{"compound": "PdCuAg", "space_group": "Cmcm, orthorhombic", "method": "DFT (r2SCAN)", "Pd 4d partial density of states at the Fermi level per eV per Pd atom": 0.24, "Cu 3d partial density of states at the Fermi level per eV per Cu atom": 0.12, "Ag 4d partial density of states at the Fermi level per eV per Ag atom": 0.043}
{"compound": "ScHf6N", "space_group": "C2/c", "method": "DFT (r2SCAN)", "Sc 3d partial density of states at the Fermi level per eV per Sc atom": 0.65, "Hf 5d partial density of states at the Fermi level per eV per Hf atom": 0.69, "N 2p partial density of states at the Fermi level per eV per N atom": 0.064}